{"formula": "Ag2SiS3", "sg": "Cc", "xc": "r²SCAN", "strongest infrared line wavenumber [cm^-1]": 576, "band strength A of the most intense IR absorption [km/mol]": 563, "total infrared intensity [km/mol]": 2034, "wavenumber of the highest-lying longitudinal polar phonon [cm^-1]": 609}
{"formula": "Nb2PS10", "sg": "P21212", "case": "Br on S's site, site 4c at 0.19 0.72 0.07, in the growth that favours it most", "xc": "r2SCAN+rVV10 with HSE06 band edges", "formation energy for EF in the middle of the band gap [eV]": 1.51}
{"formula": "trigonal Pb₃Te₂Se", "sg": "P3̄m1, trigonal", "xc": "r2SCAN+rVV10", "enthalpy of formation [eV/atom]": -0.54}
{"formula": "rhombohedral BaIrNiZn", "sg": "R3m, rhombohedral", "xc": "HSE06", "enthalpy of formation [eV/atom]": -0.18}
{"formula": "rhombohedral Bi₁₆Te₃", "sg": "R3̄m, rhombohedral", "xc": "r2SCAN+rVV10", "DOS at the Fermi level [per eV per atom]": 0.063}
{"formula": "rhombohedral Y₆PuO₁₂", "sg": "R3̄, rhombohedral", "xc": "r2SCAN+U", "unsigned on-site spin magnetic moment (Pu, w/ SOC) [Bohr magnetons]": 1.95}
{"formula": "monoclinic InVO4", "sg": "C2/m", "case": "electrons", "xc": "r2SCAN + SOC", "thermoelectric power at 300 K and a carrier density of 1e+18 cm⁻³ [μV K⁻¹]": -672, "thermoelectric power at 300 K and a carrier density of 1e+19 cm⁻³ [μV K⁻¹]": -474, "thermoelectric power at 300 K and a carrier density of 1e+20 cm⁻³ [μV K⁻¹]": -279, "thermoelectric power at 300 K and a carrier density of 1e+21 cm⁻³ [μV K⁻¹]": -97}
{"formula": "monoclinic Ag₂PdF₈", "sg": "P2₁/c, monoclinic", "xc": "HSE06", "calculated direct gap Eg^dir [eV]": 2.37}
{"formula": "monoclinic Na₂ScAsSe₂S₂", "sg": "P2/m, monoclinic", "xc": "CAM-B3LYP", "calculated lowest direct bandgap [eV]": 4.720}
{"formula": "hexagonal BaNdZn₃GaO₇", "sg": "P6₃mc, hexagonal", "xc": "r²SCAN", "remark": "has imaginary modes; without LO-TO splitting", "ω_max(Γ) [cm^-1]": 694}
{"formula": "rock-salt CaSe", "sg": "Fm3̄m, cubic", "xc": "HSE06+D3", "magnetization M [μB per atom]": 0.00}
{"formula": "cubic Y2O3", "sg": "Ia-3", "case": "interstitial Pt", "xc": "DD-RSH-CAM", "remark": "further charges may be stable", "(2-/3-) level's depth below the conduction band minimum [eV]": 0.30}
{"formula": "monoclinic YBiTe₃", "sg": "P2₁/m, monoclinic", "xc": "r2SCAN+rVV10", "mean atomic volume [Å^3/atom]": 36.0}
{"formula": "trigonal BaRhTeO₆", "sg": "P312, trigonal", "xc": "r²SCAN", "magnetization M [μB per atom]": 0.00}
{"formula": "tetragonal CaTiN₂(101) surface", "sg": "I4̄2d, tetragonal", "xc": "r²SCAN", "surface formation energy [J/m²]": 1.69}
{"formula": "triclinic C₉H₁₆N₂O₃", "sg": "P1̄, triclinic", "xc": "r2SCAN+rVV10", "number of electrons in occupied 2p states per N atom": 3.0, "band center ε_2p − E_VBM of occupied N states [eV]": -6.13}